DFT results

HgCd₂Se₃ in P3m1 / DFT-PBEsol / cell volume V: 171.0 Å³ / number of formula units Z: 1